compound; symmetry; method; result
Gd3OsO7; Amm2; r²SCAN and HSE06; "elastic constant C44 85.5 GPa; elastic constant C55 68.4 GPa; elastic constant C66 97.3 GPa"
La3Mg2In4; C2/m, #12; r²SCAN; "elastic constant C11 100 GPa; elastic constant C12 31.7 GPa; elastic constant C13 14.1 GPa; elastic constant C22 109 GPa; elastic constant C23 29.5 GPa; elastic constant C33 99.7 GPa"
promethium oxide (Pm2O3); C2/m, #12; r²SCAN; "elastic constant C44 33.7 GPa; elastic constant C55 63.5 GPa; elastic constant C66 84.6 GPa; elastic constant C15 20.1 GPa; elastic constant C25 18.6 GPa; elastic constant C35 -2.2 GPa"
LaY4S5; Immm; r²SCAN; "elastic constant C11 154 GPa; elastic constant C12 29.0 GPa; elastic constant C13 104 GPa; elastic constant C22 229 GPa; elastic constant C23 28.5 GPa; elastic constant C33 158 GPa"
Ti2Pt9Ge; P4/mmm, #123; r²SCAN; "elastic constant C11 339 GPa; elastic constant C12 201 GPa; elastic constant C13 197 GPa; elastic constant C33 326 GPa; elastic constant C44 88.3 GPa; elastic constant C66 115 GPa"
Sr3In; P4/mmm, #123; r²SCAN; "elastic constant C11 34.3 GPa; elastic constant C12 7.8 GPa; elastic constant C13 13.3 GPa; elastic constant C33 24.8 GPa; elastic constant C44 14.7 GPa; elastic constant C66 12.8 GPa"
hafnium trisulfide (HfS3); P2_1/m, #11; r²SCAN+rVV10; "elastic constant C11 120 GPa; elastic constant C12 24.5 GPa; elastic constant C13 11.3 GPa; elastic constant C22 168 GPa; elastic constant C23 19.2 GPa; elastic constant C33 54.4 GPa"
La2TiRh3As4; P-4m2, #115; r²SCAN; "elastic constant C11 197 GPa; elastic constant C12 87.6 GPa; elastic constant C13 100 GPa; elastic constant C33 186 GPa; elastic constant C44 36.6 GPa; elastic constant C66 35.2 GPa"